Simulation summary

At the r2SCAN + SOC level, Ni₂Pt₆Ge (C2/m) shows a spin-only magnetisation of 0.24 T. At the DFT (r2SCAN) level, KPd₂O₃ (R3̄m) (600 K) shows a 50% thermal conductivity accumulation frequency of 71 1/cm and a 90% thermal conductivity accumulation frequency of 265 1/cm. At the r2SCAN+U+rVV10 level, Cd3MnI8 (R-3m) shows a heat of formation of -0.74 eV/atom. At the DFT (r2SCAN) level, AgSr2LaSe4 (P2/m) shows an electron band mass of 0.51 m_0. At the DFT (PBEsol) level, CeP₂ (P2₁/c) shows a shortest nearest-neighbor distance of 2.232 Å. At the DFT (r2SCAN) level, TiAl₃C₃ (P6₃/mmc) shows a computed Eg of 0.00 eV. According to hybrid DFT (HSE06), InSnTe (R-3m) has a computed Eg of 0.33 eV. At the r2SCAN+rVV10 level, Rb₂Y₂TeSe₃ (P3m1) shows a m* of holes parallel to the (001) plane of 0.48 m_0. According to hybrid DFT (HSE06), a nearest-neighbor V_{B}–N_{B} pair in h-BN (P6₃/mmc) (remark: N_B–v_B(+2) may not be converged) has a defect magnetic moment μ in the q = +2 state of 1 Bohr magnetons. At the PET-MAD-S 1.6 (machine-learned potential) level, LaAlF6 (Fm-3m) shows a lowest zone-centre optic mode frequency (negative when imaginary) of -49.34 1/cm. At the HSE06 + SOC level, mobile electrons in BaZnF₄ (Cmc2₁) shows a maximum power factor per unit relaxation time (PF/τ) at 300 K of 3.0 ×10¹⁰ W/(m K² s), a maximum power factor per unit relaxation time (PF/τ) at 600 K of 8.3 ×10¹⁰ W/(m K² s) and a maximum power factor per unit relaxation time (PF/τ) at 900 K of 15 ×10¹⁰ W/(m K² s). According to DFT (r2SCAN), spinel Cu₂GeO₄ has a pressure derivative of the band gap of 13.4 meV/GPa, a computed dE_g/d ln V of -0.94 eV, a computed dE_g^dir/d ln V of -0.76 eV, a d(log moment)/d(log volume) of 0.00 and a modulus of hydrostatic compression of 70.2 GPa.